Simulation summary

At the r2SCAN+D4 level, monoclinic Ta2Te3 (C2/m, No. 12) shows a total magnetic moment per atom of 0.00 μ_B/atom.